Simulation summary

r²SCAN predicts that PbFCl-type yttrium oxychloride (YOCl) has a vibrational entropy (50 K) of 6.0 J/(mol K), a vibrational entropy (100 K) of 22.2 J/(mol K), a vibrational entropy (200 K) of 53.4 J/(mol K), a vibrational entropy (298 K) of 77.4 J/(mol K), a vibrational entropy (600 K) of 125.4 J/(mol K) and a vibrational entropy (1000 K) of 162.6 J/(mol K).
r²SCAN predicts that CaLa2Pd4Ga3 (P-4m2) has an energy above hull of 65 meV/atom, a cohesive energy of 4.29 eV/atom, a states at Fermi level of 0.64 per eV per atom, an unenhanced Sommerfeld coefficient of 15.0 mJ/(mol K²) and a density of 7.52 g/cm³.
r²SCAN gives AuCrTi₂ (P4/mmm, tetragonal) an energy above hull of 91 meV/atom, a cohesive energy of 4.29 eV/atom, a states at Fermi level of 0.81 per eV per atom, an unenhanced Sommerfeld coefficient of 7.64 mJ/(mol K²), a density of 9.30 g/cm³ and a formation energy with spin-orbit coupling of -0.245 eV/atom.
r²SCAN gives NiCo₂Ge (I4/mmm, tetragonal) an energy above hull of 109 meV/atom, a cohesive energy of 4.52 eV/atom, a states at Fermi level of 0.74 per eV per atom, an unenhanced Sommerfeld coefficient of 7.00 mJ/(mol K²) and a density of 9.12 g/cm³.
PBEsol+DMFT gives CuCl3 (C2/m) (remark: not the ground state) an electronic heat capacity coefficient γ of 14.664 mJ/(mol K²).
r²SCAN+rVV10 predicts that Sc3SbTe2 (C2/c) has an energy above hull of 41 meV/atom, a cohesive energy of 4.68 eV/atom, a states at Fermi level of 0.56 per eV per atom, an unenhanced Sommerfeld coefficient of 7.92 mJ/(mol K²), a density of 5.62 g/cm³ and a formation energy with spin-orbit coupling of -1.264 eV/atom.
r²SCAN, harmonic, at constant volume predicts that Ag₃SiO₄ (R3c, rhombohedral) has a harmonic heat capacity at 298 K by r2SCAN of 158.4 J/(mol K).
r²SCAN predicts that CuPdHf₂ (P4/mmm, tetragonal) has an energy above hull of 86 meV/atom, a cohesive energy of 5.54 eV/atom, a states at Fermi level of 0.91 per eV per atom, an unenhanced Sommerfeld coefficient of 8.56 mJ/(mol K²), a density of 12.6 g/cm³ and a formation energy with spin-orbit coupling of -0.359 eV/atom.
r²SCAN predicts that Ru₂LaCaGe₂ (P4mm, tetragonal) has an energy above hull of 0.0 meV/atom, a cohesive energy of 5.07 eV/atom, a states at Fermi level of 0.61 per eV per atom, an unenhanced Sommerfeld coefficient of 8.70 mJ/(mol K²) and a density of 6.81 g/cm³.
r²SCAN+rVV10 gives Sn₂KBr₅ (I4/mcm, tetragonal) an isochoric heat capacity (50 K) of 124.8 J/(mol K), an isochoric heat capacity (100 K) of 173.6 J/(mol K), an isochoric heat capacity (200 K) of 192.0 J/(mol K), an isochoric heat capacity (298 K) of 196.0 J/(mol K), an isochoric heat capacity (600 K) of 198.4 J/(mol K) and an isochoric heat capacity (1000 K) of 199.2 J/(mol K).
PET-OMAD-S (machine-learned potential) predicts that TlRhTiMg (F-43m, cubic) has a lowest optical phonon at the zone centre (negative if imaginary) of 140.3 cm⁻¹, a mean linear thermal expansion coefficient at 300 K of 16.93 10⁻⁶/K, a mean Grüneisen parameter at 300 K of 2.737, a heat capacity at constant pressure at 300 K of 97.20 J/(mol K) and an entropy at 298.15 K of 145.96 J/(mol K).
r²SCAN predicts that ZnNi₂ (P-3m1, trigonal) has an energy above hull of 44 meV/atom, a cohesive energy of 3.72 eV/atom, a states at Fermi level of 0.45 per eV per atom, an unenhanced Sommerfeld coefficient of 3.21 mJ/(mol K²) and a density of 9.07 g/cm³.
r²SCAN predicts that NiY₄Te (Pnma, orthorhombic) has an energy above hull of 36 meV/atom, a cohesive energy of 4.54 eV/atom, a states at Fermi level of 0.59 per eV per atom, an unenhanced Sommerfeld coefficient of 8.34 mJ/(mol K²), a density of 5.71 g/cm³ and a formation energy with spin-orbit coupling of -0.636 eV/atom.
r²SCAN gives Zn₂Cu₃La (P6/mmm, hexagonal) an energy above hull of 34 meV/atom, a cohesive energy of 3.31 eV/atom, a states at Fermi level of 0.52 per eV per atom, an unenhanced Sommerfeld coefficient of 7.38 mJ/(mol K²) and a density of 7.73 g/cm³.
r²SCAN predicts that KZn₂BO₃Cl₂ (R32, rhombohedral) has an isochoric heat capacity (50 K) of 58.5 J/(mol K), an isochoric heat capacity (100 K) of 107.1 J/(mol K), an isochoric heat capacity (200 K) of 151.2 J/(mol K), an isochoric heat capacity (298 K) of 172.8 J/(mol K), an isochoric heat capacity (600 K) of 203.4 J/(mol K) and an isochoric heat capacity (1000 K) of 216.0 J/(mol K).
r²SCAN gives In₃Pd₄Hf (I4/mmm, tetragonal) an energy above hull of 17 meV/atom, a cohesive energy of 4.40 eV/atom, a states at Fermi level of 0.23 per eV per atom, an unenhanced Sommerfeld coefficient of 4.40 mJ/(mol K²), a density of 11.23 g/cm³ and a formation energy with spin-orbit coupling of -0.655 eV/atom.
r²SCAN predicts that SrAu3Al3 (Pmmn) has an energy above hull of 15 meV/atom, a cohesive energy of 3.90 eV/atom, a states at Fermi level of 0.28 per eV per atom, an unenhanced Sommerfeld coefficient of 4.69 mJ/(mol K²), a density of 9.15 g/cm³ and a formation energy with spin-orbit coupling of -0.666 eV/atom.
r²SCAN predicts that ordered BaPd₂Sn₀.₅Ge₁.₅ (P-4m2, tetragonal) has an energy above hull of 44 meV/atom, a cohesive energy of 4.22 eV/atom, a states at Fermi level of 0.54 per eV per atom, an unenhanced Sommerfeld coefficient of 6.35 mJ/(mol K²), a density of 7.87 g/cm³ and a formation energy with spin-orbit coupling of -0.680 eV/atom.
PBEsol+DMFT gives Al₄Co₂Ru₃Ta(010) (Amm2, orthorhombic) (film 4.2 angstroms in thickness) an electronic heat capacity coefficient γ of 51.59 mJ/(mol K²).
PBEsol+DMFT gives WV (Pm-3m, cubic) an electronic heat capacity coefficient γ of 4.642 mJ/(mol K²).
r²SCAN gives Au₇Ag₂Pd₂ (Immm, orthorhombic) an energy above hull of 77 meV/atom, a cohesive energy of 3.47 eV/atom, a states at Fermi level of 0.31 per eV per atom, an unenhanced Sommerfeld coefficient of 7.9 mJ/(mol K²), a density of 15.28 g/cm³ and a formation energy with spin-orbit coupling of -0.018 eV/atom.
r²SCAN gives Sn₇La₃ (Cmmm, orthorhombic) a vibrational entropy (50 K) of 92 J/(mol K), a vibrational entropy (100 K) of 219 J/(mol K), a vibrational entropy (200 K) of 377 J/(mol K), a vibrational entropy (298 K) of 474 J/(mol K), a vibrational entropy (600 K) of 647 J/(mol K) and a vibrational entropy (1000 K) of 774 J/(mol K).
r²SCAN, harmonic gives lead pyrotantalate (Pb2Ta2O7) (Cmc2₁, orthorhombic) a ratio of the lowest phonon gap's upper edge to its lower (1 if there is no gap) by r2SCAN of 1.05, a zero-point energy by r2SCAN of 56.4 meV per atom and a vibrational entropy at 298 K by r2SCAN of 287 J/(mol K).
r²SCAN gives CuScSi (P6₃mc, hexagonal) an energy above hull of 0.0 meV/atom, a cohesive energy of 4.89 eV/atom, a states at Fermi level of 0.12 per eV per atom, an unenhanced Sommerfeld coefficient of 0.87 mJ/(mol K²) and a density of 4.83 g/cm³. Experimentally, CuScSi (TiNiSi type, Pnma) has a density of 4.81 g/cm³ (X-ray density, X-ray diffraction).